formula  symmetry  method  result
SnAu4Ca2Ge3  No. 115  r²SCAN  average Bader charge of Ca 1.47 e; average Bader charge of Au -0.90 e; average Bader charge of Sn 0.44 e; average Bader charge of Ge 0.07 e
Sn3Hf5  No. 193  r²SCAN  average Bader charge of Hf 1.03 e; average Bader charge of Sn -1.71 e